DFT results

Ga₆SSe₃Te₂ (space group Cm, monoclinic), 2D sheet, layer number N = 1
functional: rev-vdW-DF2
direction-averaged hole mass m_h (harmonic mean): 0.473 m0

calcium gold phosphide (Ca₂AuP) (space group Amm2, orthorhombic)
functional: r2SCAN
main component V_zz of the EFG tensor at P: -4.38 ×10²¹ V/m²
asymmetry parameter η of the P EFG tensor: 0.15

Ti2TcSi6 (space group C222), (001) surface
functional: r2SCAN
WF: 3.60 eV

yttrium gallium telluride (Y₆GaTe₅) (space group C2/m, monoclinic)
functional: r²SCAN+rVV10
calculated band-gap energy: 0.00 eV

Ba-La-Eu compound Ba₁₀LaEu (space group I4/mmm, tetragonal)
functional: HSE06
ΔE_f: 0.05 eV per atom

bcc Na(110) grown on fcc Ni(111), lattice match 2
functional: r²SCAN+rVV10
ideal work of separation (W_sep): 1.62 J m⁻²
minimum interfacial distance: 2.75 Å
work function of Na minus that of Ni: -1.93 eV

NaNb3O8 (space group Ibam)
functional: r2SCAN
shear modulus: 53 GPa
Young modulus: 145 GPa

MnCoAl2 (space group P4/mmm), double counting: fixed, kelvin: 600
functional: r²SCAN+DMFT at 600 K with a fixed double counting, paramagnetic
DMFT gap in the paramagnetic phase: 0.0 eV
max. local √⟨m_z²⟩ (DMFT): 2.65 Bohr magnetons

barium iridium hydride (Ba₂IrH₅) (space group I4mm, tetragonal)
functional: r2SCAN
remark: doubtful: two programs disagree under PBEsol
direction-averaged hole mass m_h (harmonic mean): 2.950 m0

Ti3PdIn4 (space group P4/mmm)
functional: r2SCAN
mean atoms-in-molecules (AIM) charge on Ti: 0.87 e
mean atoms-in-molecules (AIM) charge on Pd: -0.60 e
mean atoms-in-molecules (AIM) charge on In: -0.50 e

Co₂GePdSi₂ (space group P4/mmm, tetragonal), at p = 6 GPa
functional: PBEsol+DMFT
max. long-lived d moment (PM state): 0.286 Bohr magnetons
maximum instantaneous local moment of a d shell: 1.335 Bohr magnetons
mass enhancement m*/m: 1.498

manganese scandium chromium oxide (MnSc₂CrO₆) (space group P2₁/c, monoclinic), T/K = 300
functional: r²SCAN+U
median mean free path of heat-carrying phonons: 43 nm
median group velocity v_g of the heat carriers: 4.3 km s⁻¹
median τ of heat-carrying phonons: 7.2 ps

Mg-Pd-Au compound Mg₂PdAu (space group P4/mmm, tetragonal)
functional: r2SCAN
volume-normalised absorption cross-section of a small spherical particle in water over 400–700 nm: 21 μm²/μm³
volume-normalised absorption cross-section of a small spherical particle in water over 700–1350 nm: 1.9 μm²/μm³

cesium copper americium chloride (Cs₂CuAmCl₆) (space group Fm-3m, cubic)
functional: r²SCAN+rVV10
main component V_zz of the EFG tensor at Cs: -0.22 ×10²¹ V/m²
asymmetry parameter η of the Cs EFG tensor: 0.00
Cs quadrupolar coupling constant C_Q (absolute value): 0.018 MHz
highest zero-field quadrupole resonance frequency of the Cs nuclei: 0.004 MHz
main component V_zz of the EFG tensor at Cu: -0.47 ×10²¹ V/m²
asymmetry parameter η of the Cu EFG tensor: 0.00

tin vanadium bromide (Sn₃VBr₈) (space group R-3m, rhombohedral)
functional: r²SCAN+U+rVV10
calculated band-gap energy: 2.04 eV

Ba2HgZnO2Se2 (space group P3m1)
functional: r²SCAN shifted to the HSE06 gap
calculated onset–gap separation (E_onset − E_gap): 0.01 eV
direct absorption edge (α = 10 μm⁻¹): 3.16 eV
α at 589 nm (direct transitions only): 6.9 per μm
theoretical maximum power conversion efficiency of a 0.5 μm thick solar cell from direct absorption: 24.9 %

AuCaCoGeSi (space group Imm2, orthorhombic), (1+1) SL
functional: r2SCAN
magnetic moment per atom: 0.30 μB per atom

magnesium ruthenium oxide (MgRu₂O₈) (space group P1, triclinic)
functional: r²SCAN+rVV10
remark: without LO-TO splitting
top zone-centre optical mode: 970 cm-1

fischesserite Ag₃AuSe₂
functional: r2SCAN
shear modulus: 13.2 GPa
Young modulus: 36.8 GPa
Poisson's ratio (μ): 0.39
ρ_calc: 8.92 g/cm^3
bulk modulus B: 56.9 GPa
universal anisotropy index A^U: 0.27
expt.: density 9.1 g/cm³ (fischesserite, X-ray density)

Al₄As₃Sb(010) (space group Pmn2₁, orthorhombic)
functional: r²SCAN+rVV10
surface ionization potential (IP): 5.32 eV

Ta-Co-Ru-Rh compound TaCoRuRh (space group Pmmm, orthorhombic)
functional: r2SCAN
remark: metallic, and in good metals electrons carry most of the heat
ratio of bulk modulus to shear modulus: 2.10
P-wave velocity V_P: 5.56 km s⁻¹
transverse elastic wave velocity v_t: 3.00 km s⁻¹
average sound velocity: 3.34 km s⁻¹
Debye temperature (Θ_D): 415 K
glass limit of κ_lat: 1.1 W/mK

Br₆Li₂SbTl (space group R-3, rhombohedral)
functional: r²SCAN+rVV10
Br 4p PDOS per atom integrated over occupied states: 5.5
Br 4p-band center vs. VBM (occupied states): -2.42 eV

Pd5S2 (space group C2/c)
functional: r2SCAN
remark: metallic, and in good metals electrons carry most of the heat
ratio of bulk modulus to shear modulus: 5.15
P-wave velocity V_P: 4.24 km s⁻¹
transverse elastic wave velocity v_t: 1.67 km s⁻¹
average sound velocity: 1.89 km s⁻¹
Debye temperature (Θ_D): 227 K
glass limit of κ_lat: 0.69 W/mK

Zr5Co4Ni (space group P4/mmm), (001) surface
functional: r2SCAN
specific surface energy: 2.10 J m⁻²